DFT results

compound, space group, method, electronic density of states N(E_F) with SO coupling [per eV per atom]
copper gold silicide Cu2AuSi, "Pmmm, #47", r2SCAN, 0.31
calcium bismuth arsenide Ca2BiAs, "P4/mmm, #123", r2SCAN+rVV10, 0.41